Simulation summary

| crystal | space group | system | theory | remark | result |
|---|---|---|---|---|---|
| Heusler FeCo2Ge | Fm-3m | As substituting for Co, 1 in 16 | PBEsol+DMFT | - | largest local d moment surviving at long times in the paramagnet 2.557 Bohr magnetons; largest unscreened (instantaneous) d-shell local moment 2.748 Bohr magnetons |
| hexagonal CoPtCu₆ | P6̄m2, No. 187 | - | PBEsol+DMFT | - | largest local d moment surviving at long times in the paramagnet 1.536 Bohr magnetons; largest unscreened (instantaneous) d-shell local moment 1.786 Bohr magnetons; quasiparticle mass enhancement 1/Z 4.118 |
| tetragonal Sr₂CoWO₆ | - | - | PBEsol+DMFT | not the ground state | largest local d moment surviving at long times in the paramagnet 2.832 Bohr magnetons; largest unscreened (instantaneous) d-shell local moment 2.870 Bohr magnetons |
| tetragonal Fe₄Pt₄Ni(110) surface | I4/mmm, No. 139 | film thickness 11.4 Å | PBEsol+DMFT | - | largest local d moment surviving at long times in the paramagnet 2.877 Bohr magnetons; largest unscreened (instantaneous) d-shell local moment 3.001 Bohr magnetons |
| CrCo7 | P4/mmm | -3% biaxial strain in the (001) plane | PBEsol+DMFT | - | largest local d moment surviving at long times in the paramagnet 0.816 Bohr magnetons; largest unscreened (instantaneous) d-shell local moment 2.078 Bohr magnetons; quasiparticle mass enhancement 1/Z 1.815 |